Simulation summary

At the r²SCAN+rVV10 with HSE06 band edges level, Fm-3m NaCl(110) on R-3m RbLaO2(10-14) shows a VBM of NaCl relative to RbLaO2 of -1.94 eV and a CBM of NaCl relative to RbLaO2 of -0.000332 eV. According to r²SCAN+rVV10 with dielectric-dependent hybrid r²SCAN band edges, I-42d AgAlS2(103) on I-42d CuAlSe2(103), fit 2 (remark: not checked against measurements) has a VBM of AgAlS2 relative to CuAlSe2 of -1.29 eV and a CBM of AgAlS2 relative to CuAlSe2 of -0.05 eV. At the r²SCAN+rVV10 with HSE06 band edges level, InI(010) grown on Ca3PN(100) shows a VBM of InI relative to Ca3PN of -0.513 eV and a CBM of InI relative to Ca3PN of -0.716 eV. At the r²SCAN+rVV10 with HSE06 band edges level, Se(10-10) grown on As2O5(110), fit 2 shows a VBM of Se relative to As2O5 of 3.56 eV and a CBM of Se relative to As2O5 of 1.35 eV. At the r²SCAN+rVV10 with HSE06 band edges level, P-4m2 InGaSb2(100) [zincblende (110)] on Fm-3m BaF2(110) shows a VBM of InGaSb2 relative to BaF2 of 6.30 eV and a CBM of InGaSb2 relative to BaF2 of -2.42 eV. According to r²SCAN+rVV10, ZnTe(110) grown on CuInSe2(110) has a VBM of ZnTe relative to CuInSe2 of -0.20 eV. According to r²SCAN+rVV10 with HSE06 band edges, SrAgP(0001) grown on Al5C3N(0001) has a VBM of SrAgP relative to Al5C3N of 2.42 eV and a CBM of SrAgP relative to Al5C3N of 1.06 eV. At the r²SCAN+rVV10 with HSE06 band edges level, Ia-3 Lu2O3(100) on Pmc21 AlInN2(010) [wurtzite (10-10)] shows a VBM of Lu2O3 relative to AlInN2 of -1.09 eV and a CBM of Lu2O3 relative to AlInN2 of 2.11 eV.